Compound  Space group  Case  Functional  Result
triclinic GaHfBO₅  P1̄  -  DFT-r2SCAN  formation energy per atom -2.81 eV/atom
MnPd2  Pnma  neutral Mn vacancy, Mn-rich  DFT-r2SCAN  unrelaxed E_form 2.71 eV; ΔM_tot 4.9 μ_B
cubic CsRbNaAlH₆  F4̄3m  +1% biaxial strain in the (001) plane  AM05  calculated band-gap energy 2.01 eV
tetragonal BaTiNiAs₂  I4̄m2  -  DFT-PBEsol  lowest q = 0 optical phonon frequency ν_opt (minus sign if imaginary) 82.69 cm⁻¹
SrMg2Au3  Cmcm  -  DFT-r2SCAN  Mg quadrupolar coupling magnitude 5.49 MHz; highest pure quadrupole resonance frequency of magnesium 1.62 MHz
orthorhombic ZnRhF₇  Imma  -  DFT-r2SCAN  electron density-of-states effective mass 28 m_e; conduction-band effective DOS at room temperature 3.7e+21 per cm³; separation between the lowest conduction band and the next one of the same spin 0.00 eV; valence-band hole effective mass 15 m_e; hole DOS effective mass 16 m_e; valence band effective density of states Nv at room temperature 1.5e+21 per cm³
monoclinic AgCo(SeO₄)₂  C2/m  -  r²SCAN+U  electron band mass 1.90 m_e
rhombohedral LaFeNi₂  R3̄m  -  DFT-r2SCAN  absorption cross section per particle volume (C_abs/V) for a small sphere immersed in water, 400 to 700 nm 14 μm²/μm³; absorption cross section per particle volume (C_abs/V) for a small sphere immersed in water, 700 to 1350 nm 4.8 μm²/μm³